Compound & Symmetry & Theory & Result \\
\hline
chalcopyrite AgGaS2 & I-42d & r²SCAN & conventional cell volume (Z = 4) 344.3 Å³; volume per atom 21.52 Å³ \\
Sn$_2$In$_2$Ag & Fmm2 & HISS & unit cell volume (Z = 4) 490.7 Å³; volume per atom 24.54 Å³ \\